Calculated properties

intermetallic ScIrFeGa [F-43m] by GGA-PBEsol -> volume of the conventional unit cell 224.2 Å³, number of atoms in the cell 16
intermetallic Pd2Sn [P63/mmc] by r²SCAN -> volume of the conventional unit cell 100.6 Å³, number of atoms in the cell 6